Computed values

lanthanum hafnate pyrochlore, missing Hf atom, in the growth that favours it most
functional: r²SCAN with HSE06 band edges
ΔE<sub>f</sub>(q = +3) with the Fermi energy at the VBM: 2.69 eV
ΔE<sub>f</sub>(q = +2) with the Fermi energy at the VBM: 4.19 eV
ΔE<sub>f</sub>(q = +1) with the Fermi energy at the VBM: 5.31 eV
ΔE<sub>f</sub>(q = 0) with the Fermi energy at the VBM: 6.95 eV
ΔE<sub>f</sub>(q = -1) with the Fermi energy at the VBM: 8.60 eV
ΔE<sub>f</sub>(q = -4) with the Fermi energy at the VBM: 14.51 eV

Mg2GeBr6 [P-31m]
functional: r²SCAN+rVV10
formation energy relative to the convex hull: 10 meV atom⁻¹
cohesive energy per atom: 3.16 eV per atom
ρ<sub>calc</sub>: 4.03 g/cm3

Y<sub>6</sub>Te<sub>2</sub>Se [C2/m]
functional: r²SCAN+rVV10
Se 4p PDOS per atom integrated over occupied states: 4.5
centre of gravity of the occupied Se 4p states with respect to the Fermi energy: -5.10 eV

K<sub>2</sub>MoCl<sub>4</sub>F<sub>2</sub> [P-1]
functional: r²SCAN+U
hole mass 18° off the bc-plane normal: 11 mₑ

NaSb [P21/c]
functional: r²SCAN+rVV10 shifted to the HSE06 gap
theoretical optical absorption onset relative to E<sub>g</sub>: 0.24 eV
photon energy hν at the 10 per micron onset of direct absorption: 1.46 eV
coefficient of direct absorption for 589 nm light: 24 per μm
photovoltaic efficiency limit of a 0.5 μm film from direct optical transitions: 23.9 %

Y<sub>5</sub>GaAl<sub>4</sub> [P4/mmm]
functional: r2SCAN
Y 4d contribution to N(E<sub>F</sub>) in states per eV per Y atom: 0.42
Ga 4s contribution to N(E<sub>F</sub>) in states per eV per Ga atom: 0.065
Ga 4p contribution to N(E<sub>F</sub>) in states per eV per Ga atom: 0.20
Al 3p contribution to N(E<sub>F</sub>) in states per eV per Al atom: 0.14

Sr<sub>2</sub>ZnSbP [P2<sub>1</sub>/m]
functional: r²SCAN with spin–orbit coupling
remark: The undoped crystal's own electrons and holes change the coefficient by 10 μV/K or more up to 10¹⁸ per cm³ at 900 K, and the second set's often at heavier doping and lower temperature too. Those values hang on the gap, and on giving electrons and holes the same relaxation time. r2SCAN usually makes a gap too narrow. HSE06 gives these bands a gap of 0.97 eV
Seebeck coefficient S of the undoped material in its most conductive direction at 600 K: 417 μV/K
Seebeck coefficient S of the undoped material in its most conductive direction at 900 K: 280 μV/K

PbTcO<sub>4</sub>Cl [Pmn2<sub>1</sub>]
functional: r2SCAN
formation energy from the elements: -1.5 eV per atom